DFT results

At the r2SCAN meta-GGA level, ZnZrS₃O₁₂ (space group R3c, #161) shows a mean Bader charge on zinc atoms of 1.56 e, a mean Bader charge on zirconium atoms of 2.82 e, a mean Bader charge on sulfur atoms of 4.15 e and a mean Bader charge on oxygen atoms of -1.40 e.